HSE06 hybrid DFT predicts that a silicon monovacancy in Y3CuSiS7 [P6_3] (remark: further charges may be stable) has an E(+2/0) - E_VBM of 0.99 eV, an E_CBM - E(+2/0) of 1.76 eV, an E(0/−2) - E_VBM of 1.41 eV, an E_CBM - E(0/−2) of 1.34 eV, an E(−2/−4) - E_VBM of 1.87 eV and an E_CBM - E(−2/−4) of 0.87 eV.
r2SCAN with HSE06 band edges gives carbon incorporated on the phosphorus sublattice in BeZnSi2P4 [I-4] an E(0/−1) - E_VBM of 0.07 eV and an E_CBM - E(0/−1) of 1.90 eV.
HSE06 hybrid DFT predicts that Mo on Si's site in amorphous Si4O5N2 (mean over sites) (remark: this method failed its lab check in oxides; a learned potential made the glass; HSE06 spreads holes too much in silica) has an E(+1/0) - E_VBM of 1.81 eV, an E_CBM - E(+1/0) of 3.65 eV, an E(0/−1) - E_VBM of 3.77 eV and an E_CBM - E(0/−1) of 1.69 eV.
HSE06 hybrid DFT gives carbon incorporated on the nitrogen sublattice in lithium azide (LiN3) [C2/m] (Wyckoff position 2d (0, 0.5, 0.5)) (remark: further charges may be stable) an E(0/−1) - E_VBM of 1.31 eV and an E_CBM - E(0/−1) of 3.71 eV.
r2SCAN+rVV10 with HSE06 band edges predicts that N on Te's site in MgBe2Te3 [Cc] (site 4a at 0.36 0.4 0.1) has an E(0/−1) - E_VBM of 0.09 eV and an E_CBM - E(0/−1) of 2.67 eV.
HSE06 hybrid DFT gives a native oxygen interstitial in cubic yttrium oxide [Ia-3] (remark: further charges may be stable) an E(+1/0) - E_VBM of 0.74 eV, an E_CBM - E(+1/0) of 4.91 eV, an E(0/−2) - E_VBM of 2.02 eV and an E_CBM - E(0/−2) of 3.63 eV.
r2SCAN meta-GGA gives a defect pair of carbon incorporated on the oxygen sublattice and carbon incorporated on the aluminum sublattice in alpha-alumina [R-3c] (remark: a level of C_Al–C_O may be missing) an E(+3/0) - E_VBM of 2.11 eV, an E(0/−1) - E_VBM of 2.80 eV and an E(−1/−3) - E_VBM of 4.86 eV.
r2SCAN+rVV10 with HSE06 band edges predicts that arsenic incorporated on the selenium sublattice in BiSiSe3 [R-3] has an E(0/−1) - E_VBM of 0.02 eV and an E_CBM - E(0/−1) of 1.28 eV.